1. AgY<sub>2</sub>O<sub>4</sub> (space group #139): PBEsol unit-cell volume 182.3 Å³, number of formula units Z 2, volume per atom 13.02 Å³
2. Mn2FeGe2 (space group Pmma): r2SCAN unit-cell volume 144.7 Å³, number of atoms in the cell 10
3. Ti<sub>3</sub>S<sub>5</sub> (space group #15): PBEsol unit-cell volume (Z = 4) 554.2 Å³
4. ordered ZnSe<sub>0.6</sub>Te<sub>0.4</sub> (space group #44): Stillinger-Weber (force field) unit-cell volume 501.9 Å³, number of atoms in the cell 20, volume per atom 25.09 Å³
5. K6Cl5Br (space group P2/m): MACE-MPA-0 (machine-learned potential) unit-cell volume 402.3 Å³, number of formula units Z 1, volume per atom 33.52 Å³
6. Nb<sub>2</sub>MgRa<sub>3</sub>O<sub>9</sub> (space group #164): r2SCAN unit-cell volume (Z = 1) 214.7 Å³
7. Zn<sub>4</sub>Zr<sub>3</sub>Li (space group #229): r2SCAN unit-cell volume (16 atoms) 286.2 Å³
8. HgP<sub>2</sub> (space group #194): rVV10 unit-cell volume (Z = 2) 142.8 Å³
9. Cd<sub>2</sub>HgTeSe<sub>2</sub> (space group #36): r²SCAN+rVV10 unit-cell volume 731.3 Å³, number of formula units Z 4, volume per atom 30.47 Å³
10. CdCaF<sub>4</sub> (space group #166): PBE+D4 unit-cell volume (hexagonal axes, Z = 3) 249.2 Å³, volume per atom 13.84 Å³
11. Cd3HgSSe3 (space group Pm): r²SCAN+rVV10 unit-cell volume (8 atoms) 222.7 Å³, volume per atom 27.84 Å³
12. CuCdBa<sub>2</sub> (space group #160): HSE06 unit-cell volume (hexagonal axes) 509.7 Å³, number of atoms in the cell 12, volume per atom 42.47 Å³
13. FeCo2AlC (space group P4/mmm): r²SCAN+rVV10 unit-cell volume 52.29 Å³, number of formula units Z 1, volume per atom 10.46 Å³
14. K2Mg2BiSb (space group P4mm): r2SCAN unit-cell volume 196.5 Å³, number of atoms in the cell 6
15. Si3C (space group P-6m2): PBEsol unit-cell volume (Z = 2) 119.4 Å³, volume per atom 14.92 Å³
16. SnLiN (space group #186): optB86b-vdW unit-cell volume 93.00 Å³, number of atoms in the cell 6